Simulation summary

anatase-type IrO2
functional: PBEsol
cell volume (Z = 4): 144.1 Å³

Na3N6F (space group #71)
functional: HSE06
unit cell volume (Z = 2): 270.2 Å³

NaKCs4As2 (space group #187)
functional: PBEsol
unit cell volume (8 atoms): 323.9 Å³

ZnPtY2 (space group #38)
functional: r²SCAN
volume of the unit cell: 181.4 Å³
number of formula units Z: 2

ordered Hg0.6Zn0.4Te (space group #166)
functional: PBEsol
unit cell volume (hexagonal axes): 761.0 Å³
number of atoms in the cell: 30

InLi2 (space group #63)
functional: PET-OMat-S (machine-learned potential)
unit-cell volume (12 atoms): 224.6 Å³
volume per atom: 18.72 Å³

Li4BaAl (space group P-3m1)
functional: r²SCAN
cell volume V (Z = 2): 322.4 Å³

Fe2CoNiGe8 (space group Immm)
functional: PBEsol
unit cell volume: 394.4 Å³
number of formula units Z: 2

CaPtS3 (space group P63/mmc)
functional: MACE-MPA-0 (machine-learned potential)
remark: doubtful: it relaxed to a cell whose proportions differ from the given one's by over 8%
volume of the conventional unit cell (10 atoms): 214.8 Å³

Nb2TaN3 (space group #189)
functional: MACE-MPA-0 (machine-learned potential)
volume of the conventional unit cell: 65.55 Å³
number of formula units Z: 1
volume per atom: 10.92 Å³

HfRbKCl6 (space group #216)
functional: PBEsol
conventional cell volume: 982.2 Å³
number of formula units Z: 4

Hf3C2 (space group Fddd)
functional: r²SCAN+rVV10
cell volume V (80 atoms): 1184 Å³

ScNi2BiO6 (space group #146)
functional: r²SCAN
unit cell volume (hexagonal axes): 337.8 Å³
number of formula units Z: 3

In3ZnCa (space group #107)
functional: r²SCAN
cell volume V: 247.4 Å³
number of formula units Z: 2
volume per atom: 24.74 Å³

NiCo2Ti3Si3 (space group #8)
functional: r²SCAN
conventional cell volume (Z = 2): 258.3 Å³

ordered Si0.5Ge0.125Sn0.375 (space group #38)
functional: HISS+SOC
unit-cell volume: 401.1 Å³
number of atoms in the cell: 16
volume per atom: 25.07 Å³